| Formula | Symmetry | Theory | Result |
|---|---|---|---|
| Pb2TiSnO6 | P4/mmm, No. 123 | DFT (PBEsol) | unit cell volume 128.1 Å³; number of formula units Z 1 |
| Mg2Pd2Pt4P | I4/mmm | r2SCAN meta-GGA | unit cell volume 289.6 Å³; number of formula units Z 2 |
| ordered Rb0.75K0.25O2 | I-42m, No. 121 | r2SCAN meta-GGA | unit cell volume (24 atoms) 495.4 Å³ |
| t-HfO2 | - | DFT (PBEsol) | unit cell volume 64.74 Å³; number of formula units Z 2 |
| Zn2GeSiBiSb3 | P1, No. 1 | HSE06 hybrid DFT | unit cell volume (8 atoms) 230.6 Å³ |
| LaIr | Cmcm | PET-MAD-S 1.6 (machine-learned potential) | unit cell volume (Z = 4) 188.9 Å³ |
| MgCd2P2 | P-3m1 | MACE-MPA-0 (machine-learned potential) | volume of the unit cell (Z = 1) 106.9 Å³ |
| Ca2Fe2IrO8 | C2, No. 5 | r2SCAN meta-GGA | volume of the conventional unit cell (26 atoms) 322.9 Å³ |